crystal & space group & theory & result \\
\hline
B1 RbF & - & r2SCAN meta-GGA & unit cell volume (8 atoms) 179.4 Å³ \\
TaW & Imma & r2SCAN meta-GGA & unit cell volume 134.7 Å³; number of formula units Z 4 \\
Sc$_{2}$In & I4/mmm & r2SCAN meta-GGA & cell volume V (Z = 2) 140.3 Å³ \\
InAl2Sb3 & I-4m2 & PET-OMat-S+D3(BJ) (machine-learned potential) & cell volume 371.4 Å³; number of formula units Z 2 \\
GaAlPAs & P3m1 & DFT (PBEsol) & cell volume V 172.1 Å³; number of formula units Z 2; volume per atom 21.52 Å³ \\
MgZr6Sn & P-6m2 & PET-OMat-S (machine-learned potential) & volume of the unit cell 179.8 Å³; number of formula units Z 1; volume per atom 22.47 Å³ \\
Ag$_{3}$ScO$_{3}$ & P$\bar{1}$ & r2SCAN meta-GGA & volume of the conventional unit cell (Z = 10) 1021 Å³ \\
CeRhAs & Pnma & BLYP & unit cell volume (12 atoms) 262.4 Å³ \\
gamma-NaAsSe$_{2}$ & - & r²SCAN+rVV10 & volume of the unit cell 817.0 Å³; number of formula units Z 8 \\
Pt3Ag2 & I4/mmm & r2SCAN meta-GGA & volume of the unit cell (10 atoms) 159.6 Å³ \\
Ag$_{2}$CoSn & Pm & DFT (PBE) & unit cell volume (Z = 2) 141.0 Å³ \\
ZrSSe & P3m1 & DFT-LDA & volume of the conventional unit cell (Z = 1) 67.12 Å³; volume per atom 22.37 Å³ \\
Li$_{2}$SnGeS$_{4}$ & Cm & r²SCAN+rVV10 & unit-cell volume 337.9 Å³; number of formula units Z 2 \\
MnCo$_{2}$Se$_{4}$ & C2/m & DFT (PBEsol) & conventional cell volume (14 atoms) 221.9 Å³ \\
Ho$_{5}$ZnSe$_{4}$ & I4/m & r2SCAN meta-GGA & unit-cell volume 472.8 Å³; number of formula units Z 2 \\
CaAgTeI & R$\bar{3}$m & PET-OMat-S+D3(BJ) (machine-learned potential) & cell volume V (hexagonal axes) 754.7 Å³; number of formula units Z 6 \\
Au4In2Sn3BiSb2 & I-42m & MS1 & unit cell volume 602.2 Å³; number of formula units Z 2 \\
HfTiZr$_{4}$Ga$_{4}$ & P4/m & PET-OMat-S (machine-learned potential) & cell volume V 195.2 Å³; number of formula units Z 1 \\
TiMoSi$_{4}$C$_{6}$ & Pmm2 & DFT (PBEsol) & unit cell volume (12 atoms) 133.6 Å³ \\
Fe$_{3}$Co$_{4}$Ge$_{2}$ & P$\bar{3}$m1 & PET-OMat-S (machine-learned potential) & unit cell volume (9 atoms) 105.3 Å³; volume per atom 11.70 Å³ \\
K6MgTe4 & P63mc & r²SCAN+rVV10 & cell volume 865.7 Å³; number of formula units Z 2 \\
PaTc2Al & Fm-3m & r2SCAN meta-GGA & unit-cell volume 272.2 Å³; number of atoms in the cell 16; volume per atom 17.01 Å³ \\
Pb2HfNbO6 & P4/mmm & r2SCAN meta-GGA & unit cell volume 137.5 Å³; number of atoms in the cell 10 \\
SrRh$_{2}$B$_{2}$ & Fddd & r2SCAN meta-GGA & unit cell volume 603.2 Å³; number of atoms in the cell 40 \\